Computed values

formula & space group & system & functional & result \\
\hline
Pd7WAl16 & P4/mmm & far pair & r2SCAN meta-GGA & density of states within about 0.4 eV of the Fermi level 0.389 states/eV per atom; interaction energy of the pair (negative for attraction) -0.168 eV \\
C28H22Ag2Cl2O8 & P-1 & - & r2SCAN+rVV10 & gap slope with pressure -47.2 meV/GPa; calculated gap slope with log volume 0.75 eV; calculated least direct gap slope with log volume 0.76 eV; hydrostatic bulk modulus 15.9 GPa \\